DFT results

Task: estimate the GGA-PBEsol result for LiNb2O5 [Pmmn].
Answer: unit-cell volume 194.0 Å³ and number of atoms in the cell 16

Q: What does r²SCAN give for tin dioxide [P6$_2$22, #180]?
A: The unit-cell volume (9 atoms) is 204.6 Å³ and the volume per atom is 22.74 Å³.

Q: What does r2SCANh give for LuNiSi3 [Cmmm]?
A: The unit-cell volume (Z = 4) is 311.2 Å³.

Q: What does GGA-PBEsol give for Hf$_2$Ni [I4/mcm, #140]?
A: The unit-cell volume is 207.2 Å³ and the number of formula units Z is 4.